Simulation summary

When AgNiInF$_{6}$ (space group #163) is calculated with r2SCAN+U, the net magnetic moment μ is 0.00 μB per atom.
We ran r²SCAN on Ca$_{3}$Mn$_{2}$O$_{7}$ (space group #36) and found that its net magnetic moment μ is 0.00 μB per atom.
When Ba2ZnPaS5 (space group Cmc21) is calculated with r2SCAN+rVV10, the net magnetic moment μ is 0.00 μB per atom.
When AlSnO$_{3}$ (space group #162) is calculated with r²SCAN, the net magnetic moment μ is 0.00 μB per atom.
When Fe$_{5}$Ni$_{2}$Ir (space group #139) is calculated with r²SCAN, the net magnetic moment μ is 2.16 μB per atom.
When Ba$_{2}$SrCu$_{3}$O$_{6}$ (space group #123) is calculated with r2SCAN+U, the net magnetic moment μ is 0.00 μB per atom.
We ran r²SCAN on rhombohedral barium bismuthate and found that its net magnetic moment μ is 0.00 μB per atom.
When MnAg$_{2}$Au$_{2}$ (space group #12) is calculated with r²SCAN, the net magnetic moment μ is 0.87 μB per atom.